DFT results

Within r2SCAN+U fit to orders, Rb2MnCl4 (space group I4/mmm) is found to have a spin-wave bandwidth from exchange constants fitted to magnetic orderings of 11 meV, a θCW (fit to energies of magnetic configurations) of -118 K, a magnon velocity from energy mapping of 6.1 km/s and a Néel temperature in the mean-field approximation from a fit to the energies of magnetic configurations of 109 K.
Within HSE06, Li2CaGeO4 (space group I-42m) is found to have a magnetic moment of 0.0 μ_B/atom.
Tl2UTcO6 (space group Fm-3m) was studied in r2SCAN, where its cell volume per atom equals 14 Å^3/atom.
Mo2In2BaO8 (space group R-3m, rhombohedral) was studied in r2SCAN, where its magnetic moment equals 0.0 μ_B/atom.
Zn4Nd2Sb2As3 (space group R-3m, rhombohedral) was studied in r2SCAN, where its formation energy per atom equals -0.7 eV atom⁻¹.
Ni2B (space group I4/mcm, tetragonal) was studied in r2SCAN, where its magnetic moment equals 0.0 μ_B/atom.
Within r2SCAN+rVV10, MoScCuCl7 (space group P-1, triclinic) is found to have a mass per unit volume of 3.33 g/cc, an energy relative to the most stable decomposition products of 19 meV per atom and an E_coh of 3.97 eV atom⁻¹.
Within r2SCAN, Al2PtTi (space group P3m1, trigonal) is found to have a cell volume per atom of 16 Å^3/atom.
Al7LiSi2N10 (space group P21, monoclinic) was studied in r2SCAN, where its electronic contribution to the dielectric constant from r2SCAN equals 4.17.
Within PBE, Au2SrSi2 (space group I4/mmm, tetragonal) is found to have a formation energy per atom of -0.5 eV atom⁻¹.
FeMnLuO4 (space group R3m, rhombohedral) was studied in r2SCAN+U, where its μ₀M (noncollinearity allowed) equals 0.00 T and its net magnetization per magnetic atom after relaxation of the spin directions equals 0.00 μ_B.
Mn7Br13 (space group P1, triclinic) was studied in r2SCAN+U+rVV10, where its magnetic moment equals 1.2 μ_B/atom.